DFT results

LDA run on hexagonal LiS (P63/mmc), (0001) biaxial strain, ε = +1.5% finished: me* = 0.51 m0
revPBE run on cubic pyrochlore Cd2Re2O7 finished: spin magnetic moment μS on the rhenium atom = 0.00 μB
r²SCAN run on monoclinic LaNbO4 finished: hull distance = 0.0 meV/atom, energy of cohesion = 7.05 eV atom⁻¹, D_calc = 5.85 g/cm³ [measured: density 5.906 g/cm³ (monoclinic, powder, X-ray density, XRD unit cell)]
HSE06+D3 run on rhombohedral InS (R3m) finished: formation energy per atom = -0.63 eV atom⁻¹ [measured: InS (Pnnm): formation enthalpy -138.1 kJ/mol (298.15 K)]
r²SCAN run on cubic LiSc2Cu (F-43m) finished: principal plasma energy ratio ħω_p,mid/ħω_p,max = 1, flat-surface solar absorptance = 36 %, visible light transmission (VLT) at 10 nm film thickness = 31 %, negative of the ratio of the real to the imaginary part of the permittivity at 633 nm = 0.87, R(633 nm) = 72 %, reflectance contrast between polarisations at 633 nm = 0 points
r2SCAN+rVV10 run on Y2OTe2 (C2/m) finished: hull distance = 102 meV/atom, energy of cohesion = 5.70 eV atom⁻¹, D_calc = 6.11 g/cm³, SOC-corrected formation energy = -2.387 eV atom⁻¹
r2SCAN+U run on monoclinic LiCr2P3O10 (P21/m) finished: average Li Bader charge = 0.92 e, average Cr Bader charge = 1.57 e, average P Bader charge = 3.88 e, average O Bader charge = -1.57 e
r²SCAN run on Hf4InSnC2 (P-6m2) finished: main component Vzz of the EFG tensor at In = -25.4 ×10²¹ V/m², η of the EFG at In = 0.00, In NQCC (absolute value) = 474 MHz, highest zero-field quadrupole resonance frequency of the In nuclei = 79.0 MHz, main component Vzz of the EFG tensor at Sn = -29.3 ×10²¹ V/m², η of the EFG at Sn = 0.00
r²SCAN run on tetragonal Sr2Pd3AgAs4 (P-4m2) finished: first-neighbor distance r(Pd–As) = 2.50 Å, first-neighbor distance r(Ag–As) = 2.66 Å, first-neighbor distance r(Sr–As) = 3.36 Å
SCAN+rVV10 run on tetragonal PtRh3 (P4/mmm) finished: mean atomic volume = 13.8 Å³ per atom
r2SCAN+U run on triclinic V4Mo2O13 (P1) finished: Bader volume averaged over V sites = 7.9 Å^3, Bader volume averaged over Mo sites = 10.7 Å^3, Bader volume averaged over O sites = 14.1 Å^3
HSE06 run on Ba3Zn4Ge2 (C2/m), (110) surface, 12.4 Å film finished: electronic density of states near the Fermi level (within about 0.2 eV) = 0.451 states/eV per atom
r²SCAN run on monoclinic Y2IrCu2 (C2/c) finished: interband ε2 at 0.5 eV = 64, interband ε2 at 0.75 eV = 49, interband ε2 at 1 eV = 36, interband ε2 at 1.25 eV = 26, interband ε2 at 1.5 eV = 22, interband ε2 at 2 eV = 18
r2SCAN+rVV10 run on FeGa3 (001) on InP (100) finished: shortest film–substrate distance = 2.22 Å
r²SCAN run on lanarkite (Pb2O(SO4)), (001) face, top layer O, then S finished: energy of occupied surface states above the valence band maximum = 0.17 eV, average surface stress (fxx + fyy)/2 (positive in tension) = 0.4 N/m
r2SCAN+U shifted to the HSE06 gap run on monoclinic MnTiV4O12 (C2) finished: long-wavelength limit of the optical refractive index n∞ = 2.16, ε_inf = 4.67, index of refraction at 589 nm = 2.32, double refraction at long wavelengths = 0.095, birefringence at 589 nm = 0.119, direct-transition absorption onset at α = 1 × 10⁴ cm⁻¹ = 2.34 eV